Simulation summary

ordered LiAl0.5Ga0.5S1.5Se0.5 [P1] by HSE06 hybrid DFT (remark: doubtful: it includes the strain energy of another functional's geometry) => E_mix (ref. Li2Ga2S3Se and Li2Al2S3Se, both C2) 0.579 meV/atom